DFT results

Pd5Ti6Zn (Cmmm, no. 65) by DFT-r2SCAN => ρλ along the worst axis 12.5 ×10⁻¹⁶ Ω m²
PdTc3 (P63/mmc, no. 194) by DFT-r2SCAN => ρλ along the worst axis 13.9 ×10⁻¹⁶ Ω m²
Ag2LaZn5 (Immm, no. 71) by DFT-r2SCAN => ρλ along the worst axis 18.7 ×10⁻¹⁶ Ω m²
Mg3Pd12Te (P4/mmm) by DFT-r2SCAN => ρλ along the worst axis 18.8 ×10⁻¹⁶ Ω m²